DFT results

crystal; symmetry; functional; harmonic phonon heat capacity at 298 K calculated with a machine-learned potential [J/(mol K)]
B₄O₅S; P1; a learned potential, harmonic, at constant volume, on a structure that the potential relaxed and DFT didn't; 131